Calculated properties

We ran GGA-PBE on Ru2CrLi (space group Fm-3m, No. 225) and found that its cell volume (Z = 4) is 197.7 Å³.
We ran r²SCAN on ordered Ta0.5Nb0.5Ir3 (space group P4/mmm, No. 123) and found that its cell volume (8 atoms) is 118.5 Å³.
When MgF2 (space group Fd-3m, No. 227) is calculated with GGA-PBE, the unit cell volume (Z = 8) is 656.4 Å³.
When HfFeBiPbO6 (space group R3, No. 146) is calculated with r2SCAN+U, the volume of the unit cell (hexagonal axes, Z = 3) is 402.9 Å³.
We ran r²SCAN on Pt3Ag (space group Pmm2) and found that its conventional cell volume (4 atoms) is 62.87 Å³.
When ZnAuAg3 (space group Cm) is calculated with r²SCAN, the unit-cell volume (10 atoms) is 166.9 Å³.
When PdCo3 (space group P-6m2, No. 187) is calculated with WC, the conventional cell volume (Z = 1) is 47.05 Å³.
We ran r²SCAN on PtK2H2F8 (space group P21/c, No. 14) and found that its volume of the conventional unit cell (26 atoms) is 366.6 Å³.
When Mo2IrRh (space group P4/mmm) is calculated with HSE, the unit cell volume (Z = 1) is 57.51 Å³.
We ran r²SCAN on SnCa2O4 (space group Pnma, No. 62) and found that its unit cell volume (Z = 4) is 435.1 Å³.
We ran r2SCAN0 on half-Heusler SnNiZr (space group F-43m, No. 216) and found that its unit cell volume is 224.6 Å³, its number of atoms in the cell is 12 and its volume per atom is 18.72 Å³.
When AgNiCu2Co2 (space group Amm2, No. 38) is calculated with SevenNet-0 (machine-learned potential), the volume of the conventional unit cell (12 atoms) is 150.0 Å³ and the volume per atom is 12.50 Å³.
We ran rigid-ion Morse (force field) on CaMgFe4O8 (space group R3m) and found that its unit cell volume (hexagonal axes, 42 atoms) is 460.2 Å³.
We ran r²SCAN on Bi3Y3La3Te2Se (space group Cm, No. 8) and found that its cell volume V is 767.9 Å³ and its number of atoms in the cell is 24.
We ran r²SCAN on Cu2YO4 (space group I41/a, No. 88) and found that its volume of the unit cell is 303.8 Å³ and its number of atoms in the cell is 28.
When Zn2Si (space group Fm-3m, No. 225) is calculated with r2SCAN+D4, the cell volume V is 196.9 Å³ and the number of formula units Z is 4.